Calculated properties

When LaPdGe$_{2}$Si in I4mm, tetragonal (+1% biaxial strain in the (100) plane) is calculated with r²SCAN, the calculated energy gap is 0.00 eV.
When TiFeRh$_{2}$ in P4/mmm, tetragonal is calculated with HSE, the calculated energy gap is 0.00 eV.